Computed values

[DFT-r2SCAN] Ge1 Ti2 [P-62m, No. 189]: E_f = -0.67 eV atom⁻¹
[r2SCAN + SOC] Hf2 Pd1 Pt1 Sn2 [Pm, No. 6]: hole-band spin splitting = 35 meV, SOC-induced conduction-band spin splitting = 4 meV, conduction band spin splitting parameter α_c = 0.16 eV Å
[vdW-DF2] F3 In1 Tl1 [I4/mmm, No. 139], (1 0 0) surface, 6.5 Å thick film: calculated minimum direct band gap = 1.938 eV
[DFT-HSE06] Mg30 Mn1 O32 V1 [P4/mmm, No. 123]: maximum magnitude of the atomic-sphere moment μ(Mn) = 4.17 μB, maximum magnitude of the atomic-sphere moment μ(V) = 2.18 μB
[HSE06 + SOC] Al0.6875Ga0.3125As0.6875P0.3125/In0.0625Al0.3125Ga0.625P on In0.3125Al0.6875P(001): conduction band offset (In0.0625Al0.3125Ga0.625P relative to Al0.6875Ga0.3125As0.6875P0.3125) = -0.0807 eV, valence band offset (Al0.6875Ga0.3125As0.6875P0.3125 relative to In0.0625Al0.3125Ga0.625P) = 0.0451 eV, calculated band gap of Al0.6875Ga0.3125As0.6875P0.3125 = 1.99 eV, calculated band gap of In0.0625Al0.3125Ga0.625P = 1.96 eV
[GLLB-SC] C6H2F4O2 [P21/c, No. 14], biaxially strained by +1% in the (010) plane: CBM effective mass = 0.75 mₑ
[DFT-r2SCAN] As1 N1 O1 Pa2 [P3m1, No. 156]: solar absorptance at zero transmittance = 61 %, daylight transmittance of a 10 nm film = 33 %, spectral width of the indefinite-permittivity range = 0.00 eV, mean imaginary dielectric constant ε₂ due to interband transitions at wavelengths of 800 to 2500 nm = 18
[r2SCAN+rVV10] Br6 Ca1 K1 Sm1 [P-31c, No. 163] (remark: 4f levels left out): calculated energy gap = 4.78 eV
[r2SCAN+rVV10] Cu3Au(111)–ML PtS2 interface: W_ad (unrelaxed) = 1.129 J m⁻², interlayer distance = 2.237 Å, contact work function = 4.971 eV, change in vacuum level upon adsorption of the 2D material = 0.152 eV
[DFT-r2SCAN] Sn5 Sr1 Te6 [C2/m, No. 12]: average volume per atom = 33.5 Å3/atom
[r2SCAN+rVV10] K2Se2S [Cmc21]: CBM effective mass = 0.51 mₑ
[r2SCAN+D4] C6H8N2Se2 [P21/c]: E_f = -0.03 eV atom⁻¹
[DFT-r2SCAN] Al3 Cu1 Ge2 La3 [P-62m, No. 189]: L* (CIELAB colour) = 80, CIELAB a* = 0.00, CIE b* = 1, CIELAB chroma C* = 1
[r2SCAN+rVV10] Li3BiO(OH)4·2H2O [P-1]: CBM effective mass = 1.70 mₑ
[r2SCAN+rVV10 shifted to the HSE06 gap] C18H16ClN2OP [P-1, No. 2]: direct absorption edge (α = 1 μm⁻¹) = 3.72 eV, calculated blueshift of the absorption onset from the bandgap = 0.01 eV, direct absorption edge (α = 10 μm⁻¹) = 4.10 eV, direct optical absorption coefficient α at λ = 589 nm = 0.00 per μm, ideal PCE at 0.5 μm absorber thickness (direct transitions only) = 0.5 %
[r2SCAN+rVV10] Ca1 Cl8 Li2 Pu1 [P-1, No. 2]: J_s = 0.15 T